{"compound": "Co3Mn gate on amorphous ZrO2", "method": "r2SCAN", "remark": "a learned potential made the glass; this method failed a lab check: effective work function on HfO₂", "effective workfunction Φ_eff [eV]": 4.342}
{"compound": "Sc3Ti gate on amorphous Al2O3", "method": "r2SCAN", "remark": "a learned potential made the glass; this method failed a lab check: effective work function on HfO₂", "effective workfunction Φ_eff [eV]": 3.44}
{"compound": "PtV on amorphous SiO2", "method": "r2SCAN", "remark": "a learned potential made the glass", "effective workfunction Φ_eff [eV]": 4.489, "metal work function after separation from the dielectric [eV]": 4.463, "unrelaxed interfacial separation energy per unit area [J m-2]": 1.196}
{"compound": "crystalline TaAlC2 on amorphous ZrO2 with 2 O/nm² between them", "method": "r2SCAN", "remark": "a learned potential made the glass; this method failed its lab check", "effective workfunction Φ_eff [eV]": 3.558}
{"compound": "crystalline HfTi gate on amorphous Al2O3, with 4.5 interfacial O atoms per nm²", "method": "r2SCAN", "remark": "a learned potential made the glass; this method failed its lab check", "effective workfunction Φ_eff [eV]": 3.411}
{"compound": "Ba3V on amorphous HfO2", "method": "r2SCAN", "remark": "a learned potential made the glass; this method failed a lab check: effective work function on HfO₂", "effective workfunction Φ_eff [eV]": 3.242}
{"compound": "crystalline Nb3Zn gate on amorphous ZrO2, with 4.5 interfacial O atoms per nm²", "method": "r2SCAN", "remark": "a learned potential made the glass; this method failed its lab check", "effective workfunction Φ_eff [eV]": 3.757}
{"compound": "Pb gate on amorphous HfO2", "method": "r2SCAN", "remark": "a learned potential made the glass; this method failed a lab check: effective work function on HfO₂", "effective workfunction Φ_eff [eV]": 4.12}
{"compound": "IrSr gate on amorphous Al2O3", "method": "r2SCAN", "remark": "a learned potential made the glass; this method failed a lab check: effective work function on HfO₂", "effective workfunction Φ_eff [eV]": 3.26}
{"compound": "InPt gate on amorphous Al2O3", "method": "r2SCAN", "remark": "a learned potential made the glass; this method failed a lab check: effective work function on HfO₂", "effective workfunction Φ_eff [eV]": 4.261}
{"compound": "crystalline Ir3Zr gate on amorphous HfO2, with 2 interfacial O atoms per nm²", "method": "r2SCAN", "remark": "a learned potential made the glass; this method failed its lab check", "effective workfunction Φ_eff [eV]": 4.516}
{"compound": "Hf3Pt gate on amorphous ZrO2", "method": "r2SCAN", "remark": "a learned potential made the glass; this method failed a lab check: effective work function on HfO₂", "effective workfunction Φ_eff [eV]": 3.670}